First-principles data

Crystal  Symmetry  Case  Functional  Remark  Result  experiment
CsCl-type cobalt aluminide  -  -  SevenNet-0 (machine-learned potential)  -  volume 11.6 Å³/atom  -
zinc-blende ZnS  -  -  DFT-PBEsol  -  bulk modulus 78 GPa  bulk modulus = 77.6 GPa (zincblende)
Li4I3Br  No. 221  -  DFT (LDA)  -  mean electronic relative permittivity 4.281; long-wavelength refractive index (mean over directions) 2.069; birefringence (extraordinary less ordinary index) 0.000  -
CoSe (cobalt(II) selenide)  No. 194  (10-10)-oriented surface, t_film = 9.2 Å  DFT-PBE  doubtful: it includes the strain energy of another functional's geometry  surface energy 0.53 J/m2  -